Cs2Zn2BiP (space group P-6m2) / LDA / theoretical E_gap: 0.00 eV
BaCaZn2Si2 (space group P-3m1) / HSE / theoretical E_gap: 0.00 eV